Computed values

- (100)-oriented Ti4La3O12 surface (Im-3): DFT (r2SCAN) (remark: on the La3O4 side of (100), next to La and O) dissociative adsorption barrier of gas-phase H2 (r2SCAN) 0.18 eV, r2SCAN E_act for H2_ads dissociation 0.29 eV, energy of the H2 dissociation transition state with the r2SCAN functional 0.18 eV, dissociative chemisorption energy of H2 with fragments on neighbouring sites at the r²SCAN level 0.03 eV